Simulation summary

Ti$_3$Cu$_4$ in I4/mmm, +0.5% uniaxial strain along [001] by DFT (PBEsol) (remark: without LO-TO splitting) → highest Γ-point phonon frequency 321 1/cm
LaCuZnGa$_2$ in I$\bar{4}$m2 by HSE06 hybrid DFT (remark: without LO-TO splitting) → highest Γ-point phonon frequency 211 1/cm
L12 TiPd$_3$, -2% biaxial strain in the (001) plane by DFT (PBEsol) (remark: without LO-TO splitting) → highest Γ-point phonon frequency 236 1/cm
MoWPt$_6$Ge$_8$ in R3 by MACE-MPA-0 (machine-learned potential) (remark: without LO-TO splitting) → highest Γ-point phonon frequency 199 1/cm
Ga2S2Te in Cc, +3% uniaxial strain along [100], other dimensions held by PET-MAD-S 1.6 (machine-learned potential) (remark: without LO-TO splitting) → highest Γ-point phonon frequency 377 1/cm
MgCd4Te5 in R3m by r2SCAN+rVV10 (remark: without LO-TO splitting) → highest Γ-point phonon frequency 267 1/cm
KNaPrNbO$_5$ in P4/nmm by r2SCAN meta-GGA (remark: without LO-TO splitting) → highest Γ-point phonon frequency 811 1/cm
FrCs$_3$Cl$_4$ in Cmmm by HSEsol (remark: without LO-TO splitting) → highest Γ-point phonon frequency 138 1/cm